[DFT (r2SCAN)] CaRh3B2 [P6/mmm]: unit cell volume (Z = 1) = 78.00 Å³